According to GFN1-xTB (tight binding), trigonal Al2Ti8C3N3 in P3m1, No. 156 (remark: doubtful: the cell isn't fully relaxed) has a volume of the conventional unit cell (16 atoms) of 170.4 Å³.

According to PET-MAD-S 1.6 (machine-learned potential), orthorhombic Zn2CdCaS4 in Amm2, No. 38 has a unit cell volume (Z = 2) of 376.0 Å³.

At the rVV10 level, monoclinic C8H6N2S6 in P2_1/c, No. 14 shows a unit-cell volume of 585.1 Å³ and a number of atoms in the cell of 44.

At the PET-MAD-S 1.6 (machine-learned potential) level, CuAlSSe in I212121 shows a volume of the unit cell (Z = 4) of 318.3 Å³.